Calculated properties

* MgCu2-type Pt₂Y: PBEsol net magnetic moment per formula unit 0.00 μB